| Compound | Symmetry | System | Theory | Remark | Result |
|---|---|---|---|---|---|
| potassium titanium oxide (K2Ti4O9) | C2/m | - | the Bethe-Salpeter equation (on r2SCAN's bands, from G0W0's gap) | - | calculated E_opt (lowest bright exciton, QP gap from G0W0) 4.55 eV |
| PdAuGaSb | P3m1 | - | PET-OMAD-S (machine-learned potential) | without LO-TO splitting | highest Γ-point phonon frequency 199 1/cm |
| silver magnesium fluoride (AgMgF3) | R-3c | - | DFT-r2SCAN | - | magnetic moment 0.00 μ_B/atom |
| cesium mercury telluride (Cs2HgTe2) | I4/mmm | spin-restricted | DFT-PBE | - | density 4.05 g/cc; cohesive energy (E_coh) 2.09 eV atom⁻¹ |